Cd3TeSe2 in Fdd2, orthorhombic
functional: HSE06
calculated minimum direct band gap: 1.44 eV

strontium magnesium tetrafluoride (SrMgF4) in Cmc2_1, orthorhombic, n-type conduction
functional: r2SCAN + SOC
peak relaxation-time-normalized power factor at 300 K: 3.1 ×10¹⁰ W/(m K² s)
peak relaxation-time-normalized power factor at 600 K: 8.7 ×10¹⁰ W/(m K² s)
peak relaxation-time-normalized power factor at 900 K: 16 ×10¹⁰ W/(m K² s)

ZrTiSn2C4 in P3m1
functional: HSE06
V/N: 15 A^3/atom

(110)-oriented BeAl2SiN4 surface in Pmn2_1, orthorhombic
functional: r2SCAN
surface ionisation energy: 6.1 eV

(010)-oriented AgCuSnTe3 surface in P2_1/m, monoclinic, 6.4 Å thick film
functional: PBEsol
surface ionisation energy: 4.9 eV

Y2PdGa in P4/mmm, tetragonal
functional: r2SCAN
CIELAB lightness L*: 78
CIELAB a* (+ red, − green): -1
yellowness (b*): 8
CIE 1976 a,b chroma: 8

Ba3PCl3 in Pm-3m
functional: PET-OMat-S (machine-learned potential)
polycrystalline longitudinal elastic wave velocity vl: 3.969 km s⁻¹
isotropic aggregate VS: 2.330 km s⁻¹
Debye temperature (elastic): 228.6 K

Fe2Rh5ZnB2 in P4/mbm, tetragonal
functional: r2SCAN
V/N: 12 A^3/atom